r2SCAN+SOC predicts that holes in Ba3AsN (C2/m) has a maximum S²σ/τ at 300 K for abs(S) ≥ 100 μV/K of 2.4 ×10¹⁰ W/(m K² s) and a maximum S²σ/τ at 600 K for abs(S) ≥ 100 μV/K of 18 ×10¹⁰ W/(m K² s). r2SCAN+SOC predicts that holes in strontium silver telluride (SrAg2Te2) (P-3m1) has a maximum S²σ/τ at 300 K for abs(S) ≥ 100 μV/K of 5.3 ×10¹⁰ W/(m K² s).